Computed values

With HISS, we obtain for rhombohedral manganese(II) metasilicate (R-3) a lowest zone-center optical phonon frequency (negative if imaginary) of 181.8 cm-1.

Calculations on Hf2CSn MAX phase (+2.25% shear strain between [1-100] and [0001]) with GGA-PBEsol yield a lowest zone-center optical phonon frequency (negative if imaginary) of 52.00 cm-1.

With MACE-MPA-0 (machine-learned potential), we obtain for monoclinic copper(I) aluminate (C2) (remark: doubtful) a lowest zone-center optical phonon frequency (negative if imaginary) of 60.45 cm-1.

With r2SCAN meta-GGA, we obtain for tetragonal LaRh2Si2C (I4/mmm) (on the lattice of LaRh2Si2N) a lowest zone-center optical phonon frequency (negative if imaginary) of 104.4 cm-1.